Computed values

GaInTe3 [Cmc2_1], +4.5% uniaxial strain along [100] / r2SCAN+D3(BJ) / longest distance from Te to its first shell of neighbours 3.077 Å / mean transverse strain -1.609 %